{"compound": "Li2CrO3", "space_group": "C2/c", "method": "harmonic phonons (r2SCAN+U, with PBEsol+U's Born charges)", "mean phonon frequency by r2SCAN+U [cm⁻¹]": 417, "top of the phonon spectrum by r2SCAN+U [cm⁻¹]": 880, "zero-point energy by r2SCAN+U [meV per atom]": 77.5, "harmonic heat capacity at 298 K by r2SCAN+U [J/(mol K)]": 106.8}
{"compound": "triclinic Cr₂Li₉F₁₅", "space_group": "P1̄", "method": "harmonic phonons (r2SCAN+U, with PBEsol+U's Born charges)", "mean phonon frequency by r2SCAN+U [cm⁻¹]": 328, "top of the phonon spectrum by r2SCAN+U [cm⁻¹]": 662, "zero-point energy by r2SCAN+U [meV per atom]": 61.1, "harmonic heat capacity at 298 K by r2SCAN+U [J/(mol K)]": 520}
{"compound": "monoclinic Cr₂Li₇O₆F₃", "space_group": "C2/m", "method": "harmonic phonons (r2SCAN+U, with PBEsol+U's Born charges)", "mean phonon frequency by r2SCAN+U [cm⁻¹]": 379, "top of the phonon spectrum by r2SCAN+U [cm⁻¹]": 747, "zero-point energy by r2SCAN+U [meV per atom]": 70.5, "harmonic heat capacity at 298 K by r2SCAN+U [J/(mol K)]": 338}
{"compound": "MgCrF6", "space_group": "R-3", "method": "harmonic phonons (r2SCAN+U, with PBE+U's Born charges)", "mean phonon frequency by r2SCAN+U [cm⁻¹]": 326, "top of the phonon spectrum by r2SCAN+U [cm⁻¹]": 729, "zero-point energy by r2SCAN+U [meV per atom]": 60.6, "harmonic heat capacity at 298 K by r2SCAN+U [J/(mol K)]": 159.2}
{"compound": "monoclinic MnNi₃O₄", "space_group": "C2/m", "method": "harmonic phonons (r2SCAN+U, with PBEsol+U's Born charges)", "mean phonon frequency by r2SCAN+U [cm⁻¹]": 311, "top of the phonon spectrum by r2SCAN+U [cm⁻¹]": 559, "zero-point energy by r2SCAN+U [meV per atom]": 57.8, "harmonic heat capacity at 298 K by r2SCAN+U [J/(mol K)]": 163.2}
{"compound": "triclinic ZnCoPO₅H", "space_group": "P1̄", "method": "harmonic phonons (r2SCAN+U, with PBEsol+U's Born charges)", "mean phonon frequency by r2SCAN+U [cm⁻¹]": 580, "top of the phonon spectrum by r2SCAN+U [cm⁻¹]": 3624, "zero-point energy by r2SCAN+U [meV per atom]": 107.9, "harmonic heat capacity at 298 K by r2SCAN+U [J/(mol K)]": 144.9}
{"compound": "rutile NiF₂", "space_group": "P4₂/mnm", "method": "harmonic phonons (r2SCAN+U, with PBE+U's Born charges)", "mean phonon frequency by r2SCAN+U [cm⁻¹]": 291, "top of the phonon spectrum by r2SCAN+U [cm⁻¹]": 553, "zero-point energy by r2SCAN+U [meV per atom]": 54.2, "harmonic heat capacity at 298 K by r2SCAN+U [J/(mol K)]": 62.4, "measured": "heat capacity = 15.31 cal/(mol K) (298 K)"}
{"compound": "orthorhombic NiLi₂F₄", "space_group": "Pbam", "method": "harmonic phonons (r2SCAN+U, with PBE+U's Born charges)", "mean phonon frequency by r2SCAN+U [cm⁻¹]": 302, "top of the phonon spectrum by r2SCAN+U [cm⁻¹]": 613, "zero-point energy by r2SCAN+U [meV per atom]": 56.2, "harmonic heat capacity at 298 K by r2SCAN+U [J/(mol K)]": 144.2}